When Pt2B [I4/mcm, no. 140] (keeping the Co2B lattice) is calculated with r2SCAN, the average nearest-neighbor distance ⟨d_NN⟩ is 2.114 Å and the mean distance d_avg of the 15 nearest atoms from the Pt site is 2.453 Å. We ran PBEsol on Sr3Ga2As4 [C2/m, no. 12] (keeping the Sr3In2As4 lattice) and found that its average nearest-neighbor distance ⟨d_NN⟩ is 2.682 Å and its mean distance d_avg of the 4 nearest atoms from the Ga site is 2.574 Å. We ran PBEsol on Sn4SbP2 (10-11) [R-3m, no. 166] (3.5-Å-thick slab) and found that its average nearest-neighbor distance ⟨d_NN⟩ is 2.595 Å, its film thickness measured between the outermost atomic centers is 3.568 Å and its minimum distance between any two atoms is 2.532 Å. We ran r2SCAN on CuSiPS [R3m, no. 160] (keeping the CuSiAsS lattice) and found that its average nearest-neighbor distance ⟨d_NN⟩ is 2.193 Å and its mean distance d_avg of the 4 nearest atoms from the P site is 2.347 Å. We ran r2SCAN on Ag5Au2 [I4/mmm] (+2% biaxial strain in the (100) plane, other dimensions held) and found that its average nearest-neighbor distance ⟨d_NN⟩ is 2.883 Å, its shortest Au–X distance (X in the first shell) is 2.883 Å and its maximum first-shell Au–neighbour separation r_max is 2.991 Å. We ran r2SCAN on BaPt2BiSb [P21/m] (on the lattice of BaAu2BiSb) and found that its average nearest-neighbor distance ⟨d_NN⟩ is 2.909 Å and its average first-shell bond length around the Pt site is 2.908 Å. When IrNiCu4 (101) [P4/mmm, no. 123] (10.1-Å-thick slab) is calculated with r2SCAN, the average nearest-neighbor distance ⟨d_NN⟩ is 2.471 Å, the film thickness measured between the outermost atomic centers is 8.943 Å and the minimum distance between any two atoms is 2.412 Å. When Sr4O3 [R-3m, no. 166] (4 GPa) is calculated with r2SCAN (remark: doubtful: two programs disagree under PBEsol), the average nearest-neighbor distance ⟨d_NN⟩ is 2.550 Å.